Computed values

Calculations on SrHo2S4 [Pnma, No. 62] with r²SCAN shifted to the HSE06 gap (remark: 4f levels left out) yield a calculated onset above band gap of 0.78 eV, an onset of direct absorption at 10 per μm of 4.06 eV, a direct absorption at 589 nm of 0.00 per μm and an efficiency of an ideal solar cell 0.5 μm thick by direct absorption of 1.8 %.